Calculated properties

Task: estimate the HSE06 result for Mg6GeO8 (Fm-3m, #225).
Answer: calculated bandgap 6.2 eV

Q: What does r2SCAN give for Hf2CrCo3 intermetallic (R-3m, #166)?
A: The Hf-site Vzz is 3.51 ×10²¹ V/m², the electric field gradient asymmetry η at the hafnium nucleus is 0.00, the magnitude of CQ(Hf) is 286 MHz, the max. NQR freq. (Hf) is 61.2 MHz, the Cr-site Vzz is -2.73 ×10²¹ V/m² and the electric field gradient asymmetry η at the chromium nucleus is 0.00.

Q: What does r2SCAN give for MnPt2Zn2 (Cmmm)?
A: The Mn 3d orbital occupancy per atom is 5.5, the occupied Mn 3d band centre relative to EF is -3.44 eV, the Pt 5d orbital occupancy per atom is 9.2, the occupied Pt 5d band centre relative to EF is -3.57 eV, the Zn 3d orbital occupancy per atom is 10 and the occupied Zn 3d band centre relative to EF is -7.79 eV.

Q: What does r2SCAN give for the lanthanum nickel rhodium silicide La2NiRh3Si4 (P-4m2, #115)?
A: The La 5d PDOS at EF (states/eV/La atom) is 0.75, the La 4f PDOS at EF (states/eV/La atom) is 0.088, the Ni 3d PDOS at EF (states/eV/Ni atom) is 0.79, the Rh 4d PDOS at EF (states/eV/Rh atom) is 0.57 and the Si 3p PDOS at EF (states/eV/Si atom) is 0.46.

Q: What does r2SCAN give for LaSc2MgPd4 (R-3m) (remark: metallic, and in good metals electrons carry most of the heat)?
A: The ratio of bulk modulus to shear modulus is 3.02, the longitudinal speed of sound is 4.03 km/s, the S-wave velocity VS is 1.93 km/s, the mean sound speed is 2.17 km/s, the Debye temp. is 239 K and the minimum phonon thermal conductivity is 0.60 W/(m K).

Q: What does r2SCAN give for Pd2Au intermetallic (Immm, #71)?
A: The Pd 4d PDOS at EF (states/eV/Pd atom) is 1.37 and the Au 5d PDOS at EF (states/eV/Au atom) is 0.36.

Task: estimate the HSE06 + SOC result for NbSiSb (P4/nmm, #129).
Answer: undoped a-axis Seebeck coefficient at 300 K -10 μV/K, undoped a-axis Seebeck coefficient at 600 K -13 μV/K, undoped a-axis Seebeck coefficient at 900 K -13 μV/K, intrinsic Seebeck coefficient along the c axis at 300 K -6 μV/K and intrinsic Seebeck coefficient along the c axis at 900 K -12 μV/K

Q: What does r²SCAN+rVV10 give for the platinum vanadium sulfide PtV2S6 (C2/m, #12)?
A: The bulk modulus K is 50 GPa.